First-principles data

Formula, Symmetry, Case, Theory, Remark, Result
Ag1 Ge1 I1 O6, P-31c, -, r2SCAN meta-GGA, -, 5p-projected electron count per I site in the occupied bands 1.5; centroid of the occupied I 5p PDOS (E_VBM = 0) -7.72 eV; 2p-projected electron count per O site in the occupied bands 4.8; centroid of the occupied O 2p PDOS (E_VBM = 0) -4.08 eV
CaCoP2O7, P-1, at 600 K, r2SCAN+U, -, a-axis κph within one 100 nm crystallite 1.2 W/mK; lattice thermal conductivity κL of an individual 100 nm crystallite along the b axis 1.5 W/mK; lattice thermal conductivity along the c axis within a single 100 nm grain 1.4 W/mK
Li5Cu2Ni3O10, P-1, -, r2SCAN meta-GGA, -, bulk modulus B0 140 GPa
phosphorene/ZrSeS heterobilayer, -, -, r2SCAN+rVV10 with HSE06 band edges, -, conduction band discontinuity ΔEc (positive if higher in phosphorene) 0.950 eV
ZrTe2, P21/m, -, MS0, -, computed smallest direct gap 0.666 eV
α2-Ti3Al(0001)/cubic BaTe(100) junction, -, -, r2SCAN+rVV10, -, smallest cross-interface atomic separation 2.76 angstrom; interface dipole potential 1.72 eV
Al3 Ga1 Sr4, Pmm2, -, r2SCAN meta-GGA, -, principal component of the electric field gradient at the gallium site -4.19 ×10²¹ V/m²; EFG asymmetry parameter η at the Ga site 0.39; absolute value of eQV_zz/h at the gallium nucleus 17.3 MHz; highest-frequency Ga NQR line 8.88 MHz
"Si–Ba–O–N glass (28.3 at.% Si, 15.3 at.% Ba, 25.4 at.% O and 31 at.% N)", -, -, r2SCAN+rVV10, a learned potential made the glass, density 4.05 g cm⁻³
Sb5 W1 Zr10, I422, -, r2SCAN meta-GGA, -, unscreened Drude plasma energy 2.28 eV; lowest principal unscreened plasma frequency 1.51 eV; energy of the lowest-lying plasmon 17.57 eV; absorptance averaged over the solar spectrum in the opaque limit 45 %; fraction of daylight transmitted by a 10-nm-thick film 26 %; hyperbolic spectral bandwidth Δ(ħω) 0.00 eV
Al1 Mn5 Si2, I4/mmm, lattice fixed to that of Mn5Ga2Al, rVV10, -, net spin moment 1.03 Bohr magnetons per atom
Mo2 Se8 Ta1 Ti1, Pmm2, "Sb dopant on a Mo site (site 2 of 2), 1-in-8 replacement", r2SCAN+rVV10, -, cell length a 3.419 angstrom; lattice parameter b 12.94 angstrom; c-axis length 5.918 angstrom; mean dopant–neighbour distance over the 6 closest atoms 2.737 angstrom; relative variation of the volume per atom 1.990 %
Co5 La1 O15 Sr4, C2, -, r2SCAN+U, -, density 5.94 g cm⁻³
Al1 Ni3 Pt4, I4/mmm, -, r2SCAN meta-GGA, -, unscreened Drude plasma energy 4.74 eV; lowest principal unscreened plasma frequency 4.09 eV; LSPR quality factor −ε′/ε″ (λ = 633 nm) 0.41; absorptance averaged over the solar spectrum in the opaque limit 32 %; fraction of daylight transmitted by a 10-nm-thick film 20 %; hyperbolic spectral bandwidth Δ(ħω) 0.00 eV
K3 Na1 O8 Ru2, C2/c, -, r2SCAN meta-GGA, -, 11 component of the elastic stiffness tensor in Voigt notation 52.6 GPa; 12 component of the elastic stiffness tensor in Voigt notation 21.6 GPa; 13 component of the elastic stiffness tensor in Voigt notation 13.0 GPa; 22 component of the elastic stiffness tensor in Voigt notation 57.1 GPa; 23 component of the elastic stiffness tensor in Voigt notation 14.9 GPa; 33 component of the elastic stiffness tensor in Voigt notation 69.3 GPa
Y4 Zn1, C2/m, -, r2SCAN meta-GGA, -, largest sphere-integrated spin magnetic moment 0.14 μB
Ag2 Co8 Ni1, C2/m, -, DFT (PBEsol), -, density of states within about 0.4 eV of the Fermi energy 0.987 states/eV per atom; near-EF spin polarization -65.78 %; largest atomic spin magnetic moment 1.718 μB